Simulation summary

melt-quenched amorphous 68.4TiO2·23.7La2O3·7.9Al2O3 was studied in r2SCAN+rVV10 (remark: a learned potential made the glass), where its dielectric constant (electronic part) equals 4.48 and its εs equals 23.5.